First-principles data

In3Pd12Hf (P4/mmm, tetragonal) by r2SCAN+SOC => density of states within about 0.4 eV of the Fermi level 0.594 states/eV per atom
Pb2SnZnTe4 (Pm) by PBEsol => volume 36 Å³/atom
ZrU2K3O9 (P3m1, trigonal) by r2SCAN+U shifted to the HSE06 gap => refractive index at long wavelengths 2.02, electronic permittivity 4.06, refractive index at 589 nm 2.07, birefringence at long wavelengths 0.004, birefringence at 589 nm 0.006, Abbe number 25
Ag2TeO4 (C2/m) by r²SCAN => vibrational free energy (50 K) 55 meV/atom, vibrational free energy (100 K) 52 meV/atom, vibrational free energy (200 K) 38 meV/atom, vibrational free energy (298 K) 16 meV/atom, vibrational free energy (600 K) -91 meV/atom, vibrational free energy (1000 K) -288 meV/atom